We ran derived from r2SCAN and from the RPA on formation and cohesion (on PBE's orbitals) on CsLi(NH2)2 [P6222] and found that its correction by the RPA to the formation energy is 0.06 eV per atom.